r²SCAN predicts that tetragonal Y₃Ru₂Cd (space group P4/mmm) has a ΔH_f of -0.40 eV per atom.
HSE06+BSE predicts that orthorhombic Sr₄TaNbN₂O₆ (space group Amm2) (remark: doubtful: the k-mesh, or the interpolation on it, may be too coarse) has a binding energy of the lowest zero-momentum exciton of 0.460 eV and an optical gap (lowest bright exciton) of 1.430 eV.
HSE06+BSE predicts that orthorhombic SrO₂ (space group Pnma) (+0.5% equibiaxial strain in (010)) has a binding energy of the lowest zero-momentum exciton of 2.740 eV.
r²SCAN+U gives monoclinic V₃O₇ (space group C2/c) a modulus of rigidity (G) of 49.9 GPa, a modulus of elasticity of 125 GPa, a Poisson's ratio of 0.25, a mass density of 3.59 g/cm³, a bulk modulus of elasticity of 73.3 GPa and a universal anisotropy index (5G_V/G_R + K_V/K_R − 6) of 1.1. Measurements on it find a density of 3.58 g/cm³.
HSE06 gives Au3In2Sb (space group Cmcm) a mean density of states in a window of roughly ±0.4 eV centred on E_F of 0.308 states/eV per atom.
r²SCAN gives tetragonal CaZn₂Ge₂ (space group I4/mmm) a R at λ = 450 nm of 58 %, a R at λ = 550 nm of 52 %, a R at λ = 633 nm of 52 % and a R at λ = 650 nm of 52 %.
r²SCAN+rVV10 predicts that monoclinic Li(O₂)₄ (space group P2/m) has a mean force-constant self-term for Li of 40 N/m and a mean force-constant self-term for O of 340 N/m.
r²SCAN predicts that rhombohedral CdAl₄As₄S (space group R3m) has a theoretical derivative of the smallest direct gap with respect to ln V of -5.40 eV and a bulk modulus of elasticity of 72.6 GPa.
HSE06 predicts that monoclinic BeP₂ (space group C2/c) has a theoretical VBM–CBM gap of 1.55 eV.
PBEsol gives rhombohedral W₇Co₆ (space group R3̄m) (+1.2% equibiaxial strain in (101̄0)) an average volume per atom of 13.0 Å^3/atom.
PBEsol gives hexagonal NaGaGe (space group P6₃/mmc) a ΔH_f of -0.13 eV per atom.
r²SCAN gives monoclinic Ga₂Si₂O₇ (space group C2/m) (remark: doubtful) a m_h* (harmonic average over directions) of 1.598 m_e.
r²SCAN+rVV10 gives triclinic C₁₀H₁₃NO₂S (space group P1̄) an electric field gradient V_zz at N of -9.85 ×10²¹ V/m², an asymmetry parameter η of the N EFG tensor of 0.35, an absolute value of the nuclear quadrupole coupling constant of nitrogen of 4.87 MHz, a highest nuclear quadrupole resonance frequency of nitrogen of 4.08 MHz, an electric field gradient V_zz at S of 3.11 ×10²¹ V/m² and an asymmetry parameter η of the S EFG tensor of 0.36.
r²SCAN + SOC gives orthorhombic Ca₂CdAs₂ (space group Cmc2₁) an intrinsic σ/τ along the a axis at 900 K of 0.0019 ×10¹⁸ per Ω m s, a b-axis electrical conductivity per relaxation time σ/τ of the undoped material at 900 K of 0.00084 ×10¹⁸ per Ω m s and an undoped electrical conductivity over relaxation time along the c axis at 900 K of 0.00080 ×10¹⁸ per Ω m s.
PBEsol predicts that Ag2Al2Se3Te (space group C2) (-1% biaxial strain in the (001) plane) has a frequency of the lowest Γ-point optical mode (negative values denote imaginary frequencies) of 21.90 cm^-1.
r²SCAN+rVV10 gives Pnma Ni2Si(001) on P42/mnm TiO2(100) a shortest interatomic distance across the interface of 1.67 Å and a dipole potential step across the interface of -0.48 eV.